DFT results

Formula, Space group, Functional, Result, expt.
corundum V₂O₃, -, PBEsol+DMFT, electronic specific heat coefficient 45.340 mJ/(mol K²), -
Ti₄AuGaC₂, "P6̄m2, hexagonal", r²SCAN, distance to the convex hull 27 meV atom⁻¹; atomization energy per atom 5.82 eV/atom; DOS at the Fermi level 0.58 per eV per atom; unrenormalised electronic heat capacity coefficient 10.88 mJ/(mol K²); theoretical density 7.29 g/cm³; E_form (SOC) -0.796 eV/atom, -
Ti6CoS2, P-62m, PBEsol+DMFT, electronic specific heat coefficient 16.794 mJ/(mol K²), -
Ag₄Au₅, "I4/mmm, tetragonal", r²SCAN, distance to the convex hull 11 meV atom⁻¹; atomization energy per atom 3.24 eV/atom; DOS at the Fermi level 0.27 per eV per atom; unrenormalised electronic heat capacity coefficient 5.67 mJ/(mol K²); theoretical density 15.03 g/cm³; E_form (SOC) -0.062 eV/atom, -
Sc₂CuGa, "Fm3̄m, cubic", r²SCAN, distance to the convex hull 2 meV atom⁻¹; atomization energy per atom 4.19 eV/atom; DOS at the Fermi level 0.53 per eV per atom; unrenormalised electronic heat capacity coefficient 5.00 mJ/(mol K²); theoretical density 5.18 g/cm³, -
Cd₂OSe, "Cmc2₁, orthorhombic", r²SCAN, Cv(50 K) 39.2 J/(mol K); Cv(100 K) 64.0 J/(mol K); Cv(200 K) 84.0 J/(mol K); Cv(298 K) 91.6 J/(mol K); Cv(600 K) 97.6 J/(mol K); Cv(1000 K) 98.8 J/(mol K), -
Sc₂RhGa, "P4/mmm, tetragonal", r²SCAN, distance to the convex hull 24 meV atom⁻¹; atomization energy per atom 4.94 eV/atom; DOS at the Fermi level 0.53 per eV per atom; unrenormalised electronic heat capacity coefficient 5.00 mJ/(mol K²); theoretical density 6.17 g/cm³, -
beta-ZrSi, "Cmcm, orthorhombic", r²SCAN, vibrational entropy at 50 K 1.8 J/(mol K); vibrational entropy at 100 K 10.4 J/(mol K); vibrational entropy at 200 K 30.8 J/(mol K); vibrational entropy at 298 K 47.2 J/(mol K); vibrational entropy at 600 K 79.6 J/(mol K); vibrational entropy at 1000 K 104.4 J/(mol K), -
Mn14FeGa, Cmmm, r²SCAN, distance to the convex hull 31 meV atom⁻¹; atomization energy per atom 3.31 eV/atom; DOS at the Fermi level 0.65 per eV per atom; unrenormalised electronic heat capacity coefficient 24.5 mJ/(mol K²); theoretical density 6.51 g/cm³, -
Hf₆Co₅, "Immm, orthorhombic", r²SCAN, distance to the convex hull 98 meV atom⁻¹; atomization energy per atom 5.90 eV/atom; DOS at the Fermi level 0.50 per eV per atom; unrenormalised electronic heat capacity coefficient 13.0 mJ/(mol K²); theoretical density 12.27 g/cm³; E_form (SOC) -0.286 eV/atom, -
ScFeSi₂, "Pbam, orthorhombic", r²SCAN, distance to the convex hull 39 meV atom⁻¹; atomization energy per atom 5.07 eV/atom; DOS at the Fermi level 0.45 per eV per atom; unrenormalised electronic heat capacity coefficient 4.24 mJ/(mol K²); theoretical density 4.59 g/cm³, "ScFeSi2 (Cmce): density = 4.52 g/cm³ (X-ray density, X-ray diffraction)"
cubic GdCu₅, -, r²SCAN, distance to the convex hull 26 meV atom⁻¹; atomization energy per atom 4.06 eV/atom; DOS at the Fermi level 0.46 per eV per atom; unrenormalised electronic heat capacity coefficient 6.60 mJ/(mol K²); theoretical density 9.19 g/cm³, -